Simulation summary

| Crystal | Space group | Theory | States at the Fermi level [per eV per atom] |
|---|---|---|---|
| Co10AlB3 | Fm-3m | r²SCAN | 0.92 |
| YPt2Ge2 | P4/nmm | r²SCAN | 0.50 |
| CaNiAs2 | I4/mmm | r²SCAN | 0.50 |
| Y2Rh3IrGe4 | P-4m2 | r²SCAN | 0.45 |